Within r²SCAN+rVV10, CdBeSe2 (I-42d) is found to have a conventional cell volume of 350.2 Å³ and a number of atoms in the cell of 16.
Within r²SCAN+rVV10, KUH2Cl8 (P-1) is found to have a conventional cell volume (Z = 1) of 330.5 Å³ and a volume per atom of 27.54 Å³.
Within r2SCAN, RbNp(AsO4)2 (R-3) is found to have a conventional cell volume (hexagonal axes, Z = 3) of 629.6 Å³.
Within EAM (force field), Ta5Pd (Cmmm) is found to have a conventional cell volume (Z = 2) of 215.0 Å³.
Within PBEsol, BaPd2Al5 (Immm) is found to have a conventional cell volume (16 atoms) of 310.6 Å³ and a volume per atom of 19.41 Å³.
Y2ScAlO6 (C2/m) was studied in r2SCAN, where its conventional cell volume (20 atoms) equals 225.5 Å³.
Rb2ZnPdF6 (Fm-3m) was studied in r2SCAN, where its conventional cell volume (40 atoms) equals 596.8 Å³ and its volume per atom equals 14.92 Å³.
Within PBE, SnPbGe2 (P3m1) is found to have a conventional cell volume of 126.6 Å³ and a number of formula units Z of 1.
YNiGe (Pnma) was studied in r2SCAN, where its conventional cell volume (Z = 4) equals 211.6 Å³.
Within MACE-MPA-0 (machine-learned potential), SrAl2TiO6 (Imm2) is found to have a conventional cell volume of 208.3 Å³ and a number of atoms in the cell of 20.
Na4MnO4 (Cmcm) was studied in r²SCAN+U, where its conventional cell volume (Z = 4) equals 489.6 Å³.
Within r²SCAN+rVV10, Fr2RbCmCl6 (Fm-3m) is found to have a conventional cell volume of 1506 Å³, a number of atoms in the cell of 40 and a volume per atom of 37.64 Å³.
Nb2W3Mo4 (P-3m1) was studied in HISS, where its conventional cell volume equals 143.1 Å³, its number of formula units Z equals 1 and its volume per atom equals 15.90 Å³.
Within PET-OMat-S (machine-learned potential), RbVCl6 (C2/m) (remark: doubtful: it relaxed to a cell whose proportions differ from the given one's by over 8%) is found to have a conventional cell volume (Z = 2) of 515.6 Å³.
Within AM05, Hf3Fe2Ni (P4/mmm) is found to have a conventional cell volume of 89.82 Å³ and a number of formula units Z of 1.
AlIn (P4/mmm) was studied in LDA, where its conventional cell volume equals 41.30 Å³ and its number of atoms in the cell equals 2.
TiSnSi8C10 (R3m) was studied in PET-OMat-S+D3(BJ) (machine-learned potential), where its conventional cell volume (hexagonal axes, Z = 3) equals 664.1 Å³.
Within PET-OMAD-S (machine-learned potential), YSc5N6 (C2/m) is found to have a conventional cell volume (Z = 2) of 280.7 Å³.
Ga7NP6 (I-4m2) was studied in PBEsol, where its conventional cell volume (Z = 2) equals 522.1 Å³.
Within PBEsol, MoRh2Zn (P4/mmm) is found to have a conventional cell volume of 54.96 Å³ and a number of formula units Z of 1.
Within MACE-MPA-0 (machine-learned potential), Hf2CrIr2CuGa2 (P-4m2) is found to have a conventional cell volume (Z = 1) of 124.4 Å³ and a volume per atom of 15.55 Å³.
Ti2W3 (C2/m) was studied in AM05, where its conventional cell volume equals 157.0 Å³ and its number of formula units Z equals 2.
Within PBEsol, Y2In (P6_3/mmc) is found to have a conventional cell volume of 163.5 Å³ and a number of atoms in the cell of 6.
MgIr2In (Fm-3m) was studied in PBEsol, where its conventional cell volume equals 248.2 Å³, its number of formula units Z equals 4 and its volume per atom equals 15.51 Å³.